First-principles data

La-Ni compound La3Ni (space group Pnma)
functional: DFT-r2SCAN
lanthanum 5d density of states at the Fermi energy per eV per lanthanum atom: 1.04
lanthanum 4f density of states at the Fermi energy per eV per lanthanum atom: 0.11
nickel 3d density of states at the Fermi energy per eV per nickel atom: 0.29

Ta-Mn-Pt compound TaMnPt2 (space group Fmmm)
functional: PBEsol+SOC
calculated E_gap: 0.0 eV

Mn3Co4Ge (space group I4/mmm)
functional: DFT-r2SCAN
volume: 11 Å^3/atom

Ti-Rh-In compound TiRhIn5 (space group P4/mmm)
functional: DFT-r2SCAN
titanium 3d density of states at the Fermi energy per eV per titanium atom: 1.70
rhodium 4d density of states at the Fermi energy per eV per rhodium atom: 0.34
indium 5s density of states at the Fermi energy per eV per indium atom: 0.052
indium 5p density of states at the Fermi energy per eV per indium atom: 0.20

Zn-Tl compound ZnTl2 (space group I4/mcm)
functional: DFT-r2SCAN
remark: doubtful: it relaxed to a cell whose proportions differ from the given one's by over 8%
bulk modulus B0: 35 GPa

Cu2MnSb (copper manganese antimonide) (space group P4/mmm)
functional: DFT-r2SCAN
volume: 15 Å^3/atom

Hf-Zr-Ru compound HfZr4Ru (space group C2/m)
functional: DFT-r2SCAN
L* (CIELAB colour): 79
CIELAB red-green coordinate a*: 2
colour coordinate b*: 0.00
C*: 2

ZnTi2(PO4)3 (space group R-3c)
functional: r²SCAN+U shifted to the HSE06 gap
n∞: 2.80
optical dielectric constant: 7.84
index of refraction n for 589 nm light: 1.76
Δn(λ → ∞): 2.161
optical birefringence at 589 nm: 0.339
energy at which direct absorption first reaches 1 per micrometre: 0.47 eV

AlAs0.9375Sb0.0625/In0.4375Ga0.5625P on GaAs(001)
functional: HSE06 + spin-orbit coupling
conduction band discontinuity ΔEc (positive if higher in the second layer): 0.102 eV
valence band discontinuity ΔEv (positive if higher in the first layer): 0.0746 eV
calculated Eg(first layer): 1.78 eV
calculated Eg(second layer): 1.95 eV

Rh4ZnGe2 (rhodium zinc germanide) (space group P4/mmm), Li on the Zn site, on 1 of 4 sublattice sites
functional: BEEF-vdW
remark: doubtful: it includes the strain energy of another functional's geometry
substitution energy: -0.5 eV

CaInGaTe2S2 (space group P1)
functional: TASK
orientationally averaged effective hole mass (harmonic average): 1.625 m0

Ti-Ni-Cu compound Ti3Ni2Cu3 (space group P-62m)
functional: DFT-r2SCAN
modulus of elasticity in shear: 59.1 GPa
E: 157 GPa
lateral contraction ratio ν: 0.33
calculated density: 6.97 g/cm³
incompressibility K: 151 GPa
universal elastic anisotropy (AU): 0.03